With r²SCAN+rVV10, we obtain for the 121Sb Mössbauer parameters of Hg$_2$Sb$_3$I [C2/c] an average Mössbauer isomer shift (IS) referenced to InSb of -1.59 mm/s. With r²SCAN, we obtain for HfO$_2$ covered by Mo$_3$Lu (remark: a learned potential made the glass; this method failed a lab check: effective work function on HfO₂) an EWF of 3.50 eV. With PBEsol+DMFT, we obtain for Sc$_3$MoO$_6$ [R-3] a maximum dynamically screened moment of a d shell in the paramagnetic state of 2.700 μ_B and a maximum instantaneous local moment of a d shell of 2.886 μ_B. Calculations on cubic Xe (100)/orthorhombic BeO$_2$H$_2$ (011) with r²SCAN+rVV10 with HSE06 band edges yield a valence band offset ΔE$_v$ (positive if lower in BeO$_2$H$_2$) of -0.0362 eV and a conduction band offset ΔE$_c$ (positive if lower in BeO$_2$H$_2$) of -0.670 eV.